Computed values

DFT-PBE predicts that Ni3Tl2S2 (R-3m) has a cell volume V (hexagonal axes) of 375.7 Å³ and a number of formula units Z of 3. DFT-r2SCAN predicts that tetragonal In2SeS2 (I41md, #109) has a cell volume V (20 atoms) of 625.2 Å³. DFT-PBE predicts that monoclinic Ga2PAs (C2, #5) has a cell volume V of 533.4 Å³ and a number of formula units Z of 6. DFT-PBEsol predicts that PtAlO4 (I41md) has a cell volume V of 236.4 Å³ and a number of formula units Z of 4.